Simulation summary

compound; symmetry; case; method; result
TiCo2Au intermetallic; P4/mmm, No. 123; -; DFT-r2SCAN; "mean Bader charge (Ti) 1.47 e; mean Bader charge (Co) -0.17 e; mean Bader charge (Au) -1.14 e"
ZnSnAsP; R3m, No. 160; T = 600 K; DFT-r2SCAN; "cubic forces at classical thermal displacements percent of harmonic 24; four phonon percent of heat carrying phonons scattering 26; tunnelling percent of conductivity 1"
TiCrMn2 intermetallic; Fm-3m, No. 225; -; DFT-r2SCAN; energy of formation -0.04 eV per atom
cadmium zinc fluoride CdZn2F6; C2/m, No. 12; -; DFT-r2SCAN; "hole mass (along b) 2.1 m_e; hole mass (at 12° from [101]) 2.9 m_e; hole mass (at 12° from [10−1]) 39 m_e"